First-principles data

CoSb(PO4)2 (#2); r²SCAN+U; shortest P–O bond length 1.48 Å; shortest Co–O bond length 1.92 Å; shortest Sb–O bond length 1.95 Å
Na2Cu(AsO4)(CO3) (#11); DFT-r2SCAN; shortest C–O bond length 1.24 Å; shortest As–O bond length 1.68 Å; shortest Cu–O bond length 1.97 Å; shortest Na–O bond length 2.27 Å
ScCoSn (P4/nmm); DFT-r2SCAN; shortest Co–Sn bond length 2.63 Å; shortest Sc–Co bond length 2.75 Å
Zr4Au2In5 (#10); DFT-r2SCAN; Au–Au nearest-neighbor distance 2.79 Å; shortest Au–In bond length 2.84 Å; shortest Zr–Au bond length 2.94 Å; In–In nearest-neighbor distance 2.95 Å
Ca11ZnSb9 (#45); r²SCAN+rVV10; shortest Zn–Sb bond length 2.76 Å; Sb–Sb nearest-neighbor distance 2.90 Å; shortest Ca–Sb bond length 3.01 Å
MnSnSe3 (#11); r²SCAN+rVV10; shortest Mn–Se bond length 2.56 Å; shortest Sn–Se bond length 2.61 Å
Sr2Ag3AuIn4 (#115); DFT-r2SCAN; shortest Ag–In bond length 2.73 Å; shortest Au–In bond length 2.75 Å; shortest Sr–In bond length 3.58 Å
KYCuBr5 (C2/c); r²SCAN+rVV10; shortest Cu–Br bond length 2.43 Å; shortest Y–Br bond length 2.78 Å; shortest K–Br bond length 3.20 Å